rhombohedral VSiO$_{2}$ (space group R$\bar{3}$m, #166)
functional: HSE06
unit cell volume (hexagonal axes): 112.9 Å³
number of atoms in the cell: 12

rhombohedral KClF$_{6}$ (space group R$\bar{3}$, #148)
functional: r2SCAN
unit cell volume (hexagonal axes): 336.7 Å³
number of atoms in the cell: 24

BiSc3Te2 (space group C2/m)
functional: r2SCAN+rVV10
unit cell volume: 616.6 Å³
number of formula units Z: 4

orthorhombic Lu$_{2}$S$_{3}$ (space group Pnma, #62)
functional: rVV10
unit cell volume: 415.9 Å³
number of atoms in the cell: 20

α-Ti (space group P6$_{3}$/mmc, #194)
functional: PBEsol
unit cell volume: 33.43 Å³
number of atoms in the cell: 2

orthorhombic ZrSi$_{2}$C$_{2}$Sn (space group Imm2, #44)
functional: PBEsol
unit cell volume: 188.6 Å³
number of formula units Z: 2

orthorhombic Nb$_{3}$Rh$_{2}$Pt$_{3}$ (space group Pmmm, #47)
functional: r2SCAN
unit cell volume: 124.5 Å³
number of atoms in the cell: 8

tetragonal ZrMnPt$_{2}$ (space group P4/mmm, #123)
functional: WC
unit cell volume: 62.36 Å³
number of formula units Z: 1

Zr2CuP (space group Amm2)
functional: PBEsol
unit cell volume (8 atoms): 133.1 Å³

orthorhombic Ba$_{2}$Cu$_{5}$Zn$_{5}$ (space group Pmmm, #47)
functional: r2SCAN
unit cell volume (Z = 1): 218.6 Å³

tetragonal Rb$_{2}$CaPbBr$_{6}$ (space group P4/m, #83)
functional: r2SCAN+rVV10
unit cell volume (Z = 1): 364.3 Å³
volume per atom: 36.43 Å³

rhombohedral Y$_{4}$Rh$_{2}$Ir (space group R$\bar{3}$m, #166)
functional: r2SCAN
unit cell volume (hexagonal axes, Z = 3): 473.8 Å³

tetragonal TiVCu$_{3}$Cd$_{3}$ (space group P4mm, #99)
functional: SevenNet-0 (machine-learned potential)
remark: doubtful: it relaxed to a cell whose proportions differ from the given one's by over 8%
unit cell volume (Z = 1): 129.3 Å³
volume per atom: 16.16 Å³

trigonal ZrSnS$_{2}$Te$_{2}$ (space group P$\bar{3}$m1, #164)
functional: BEEF-vdW
unit cell volume: 181.9 Å³
number of formula units Z: 1

rhombohedral TiOF$_{2}$ (space group R$\bar{3}$, #148)
functional: PBEsol
unit cell volume (hexagonal axes, 72 atoms): 1257 Å³
volume per atom: 17.46 Å³

rhombohedral SrSn$_{2}$Sb$_{2}$ (space group R$\bar{3}$m, #166)
functional: PET-OMat-S (machine-learned potential)
unit cell volume (hexagonal axes, 15 atoms): 590.6 Å³

L12 Fe$_{3}$Ge
functional: MACE-MPA-0 (machine-learned potential)
unit cell volume (Z = 1): 48.81 Å³

monoclinic K$_{2}$TiF$_{8}$ (space group C2/m, #12)
functional: r2SCAN
unit cell volume (Z = 2): 354.0 Å³

orthorhombic perovskite TbScO$_{3}$
functional: PBE0
unit cell volume (20 atoms): 245.8 Å³
volume per atom: 12.29 Å³

hexagonal Zn$_{2}$PF (space group P$\bar{6}$m2, #187)
functional: LDA
unit cell volume: 63.87 Å³
number of formula units Z: 1
volume per atom: 15.97 Å³

monoclinic BiCd$_{2}$FeO$_{6}$ (space group P2$_{1}$/c, #14)
functional: r2SCAN+U
unit cell volume: 242.4 Å³
number of formula units Z: 2

Cu6Au5Si (space group Immm)
functional: r2SCAN
unit cell volume: 340.3 Å³
number of formula units Z: 2

tetragonal B$_{2}$SbP (space group P$\bar{4}$m2, #115)
functional: PBE
unit cell volume: 58.98 Å³
number of atoms in the cell: 4

orthorhombic Ru$_{2}$IrCo$_{3}$Ni$_{2}$ (space group Pmmm, #47)
functional: PET-OMat-S (machine-learned potential)
unit cell volume (8 atoms): 96.86 Å³

rhombohedral Y$_{2}$PaPO$_{4}$ (space group R$\bar{3}$m, #166)
functional: r2SCAN
unit cell volume (hexagonal axes): 740.2 Å³
number of formula units Z: 6

tetragonal Mg$_{3}$AuZn$_{2}$ (space group P4/mmm, #123)
functional: r2SCAN
unit cell volume: 104.6 Å³
number of atoms in the cell: 6

C15 HfV2 (space group Fd-3m)
functional: PET-MAD-S 1.6 (machine-learned potential)
unit cell volume (24 atoms): 392.2 Å³

rhombohedral InGaTe$_{3}$ (space group R32, #155)
functional: MACE-MPA-0 (machine-learned potential)
unit cell volume (hexagonal axes, Z = 6): 918.8 Å³

Pb5Sb2OTe (space group P4/mmm)
functional: r2SCAN+rVV10
unit cell volume: 268.8 Å³
number of atoms in the cell: 9

cubic Pd$_{3}$Rh (space group Pm$\bar{3}$m, #221)
functional: HSE06
unit cell volume: 58.15 Å³
number of atoms in the cell: 4

rhombohedral GdNi$_{3}$ (space group R$\bar{3}$m, #166)
functional: r2SCAN
unit cell volume (hexagonal axes, Z = 9): 513.7 Å³

LiNbO3-type ZnSnO$_{3}$
functional: PBEsol
unit cell volume (hexagonal axes): 338.7 Å³
number of atoms in the cell: 30